Bi₂MgTe₄ (space group R-3m), holes in the valence band; r2SCAN with spin–orbit coupling (remark: The undoped crystal's own electrons and holes change the coefficient by 10 μV/K or more up to 10¹⁹ per cm³ at 600 K and up to 10²⁰ at 900 K, and the second set's often at heavier doping and lower temperature too. Those values, of which some even have their sign reversed, hang on the gap, and on giving electrons and holes the same relaxation time. r2SCAN usually makes a gap too narrow. HSE06 gives these bands a gap of 0.32 eV); max. power factor/τ (Seebeck magnitude ≥ 100 μV/K, T = 300 K): 3.1 ×10¹⁰ W/(m K² s)
AuP (space group Imma), holes in the valence band; r2SCAN with spin–orbit coupling (remark: The undoped crystal's own electrons and holes change the coefficient by 10 μV/K or more up to 10¹⁸ per cm³ at 600 K and up to 10¹⁹ at 900 K, and the second set's often at heavier doping and lower temperature too. Those values hang on the gap, and on giving electrons and holes the same relaxation time. r2SCAN usually makes a gap too narrow. HSE06 gives these bands a gap of 1.19 eV); max. power factor/τ (T = 300 K): 40 ×10¹⁰ W/(m K² s); max. power factor/τ (T = 600 K): 78 ×10¹⁰ W/(m K² s); max. power factor/τ (T = 900 K): 100 ×10¹⁰ W/(m K² s)